Computed values

YNi4Si (yttrium nickel silicide) (Cmmm, orthorhombic), (110) facet; RPBE; DFT-RPBE adsorption energy Ead of molecularly adsorbed N2 -1.03 eV